Calculated properties

CaMnSi in P4/nmm by RPBE (remark: other calculations of this phase find no net moment) => total spin moment 2.08 μB/formula unit
Co2InS2 in I4/mmm by DFT-PBEsol (remark: another spin order may be lower) => total magnetic moment 1.62 μB/formula unit
MnFeSe2 in P-4m2 by rev-vdW-DF2 (remark: other calculations of this phase find no net moment) => magnetic moment 2.97 μB/formula unit
CrCo3 in P63/mmc by OFR2 => total spin moment per formula unit 1.0 μB
CsCuPdS5 in P2_1/m by r2SCAN+rVV10 => net magnetic moment 0.00 μB/formula unit
cadmium pyrovanadate (Cd2V2O7) in Fd-3m by r2SCAN+rVV10 => total magnetic moment 0.00 μB per formula unit
AuCu3-type TmIn3 by DFT-r2SCAN (remark: other calculations of this phase find no net moment) => net magnetic moment 1.44 μB per formula unit
B2 NiAl in Pm-3m by DFT-r2SCAN => net magnetic moment 0.00 μB per formula unit